Simulation summary

non-crystalline zirconium barium titanium oxide (Zr0.76Ba0.17Ti0.07O1.83)
functional: r2SCAN+rVV10
remark: a learned potential made the glass
electronic dielectric constant: 4.40
static dielectric constant: 22.6

CSi5 (space group R32), under biaxial strain of +1% in the (0001) plane
functional: N12
volume: 15.6 Å³ per atom